First-principles data

Task: estimate the r²SCAN+rVV10 result for Os(0001) on rutile-structured MgF2(101).
Answer: spacing 2.22 Å

Task: estimate the r²SCAN+rVV10 result for V(110) on orthorhombic perovskite-structured LaScO3(001).
Answer: spacing 1.31 Å